DFT results

| compound | functional | remark | refractive index at 633 nm |
|---|---|---|---|
| amorphous B60C35N5 at 2.503 g/cm³ | r²SCAN with HSE06's shift | a learned potential made the glass; this method failed a lab check: refractive index | 3.122 |
| amorphous Zn74Hf26 oxide | r²SCAN with HSE06's shift | a learned potential made the glass | 2.018 |
| amorphous Zn0.33In0.29Ga0.28Si0.1O1.38 | r²SCAN with HSE06's shift | a learned potential made the glass | 1.961 |
| melt-quenched amorphous (In2O3)0.538(ZnO)0.462 | r²SCAN with HSE06's shift | a learned potential made the glass | 2.178 |
| amorphous Si56C31H7O6 at 2.171 g/cm³ | r²SCAN with HSE06's shift | a learned potential made the glass; this method failed a lab check: refractive index | 2.867 |
| melt-quenched amorphous (SnO2)0.773(In2O3)0.227 | r²SCAN with HSE06's shift | a learned potential made the glass | 2.104 |
| melt-quenched amorphous (SnO2)0.77(ZnO)0.13(MgO)0.1 | r²SCAN with HSE06's shift | a learned potential made the glass | 2.052 |
| amorphous Si42N32H26 at 2.024 g/cm³ | r²SCAN with HSE06's shift | a learned potential made the glass; this method failed a lab check: refractive index | 2.305 |